According to r²SCAN, GeTe2 (I-42d) has a band gap's slope at 300 K (by vibrations at a fixed lattice) of -0.28 meV/K, a band gap's zero point shift (by vibrations at a fixed lattice) of -38 meV and a band gap's shift at 300 K (by vibrations at a fixed lattice) of -104 meV.
According to r²SCAN, CdSiSb2 (I-42d) has a band gap's slope at 300 K of -0.40 meV/K, a band gap's zero point shift of -52 meV, a band gap's shift at 300 K of -139 meV, a band gap's change from 0 to 300 K of -87 meV and a mean electronic permittivity of 14.60.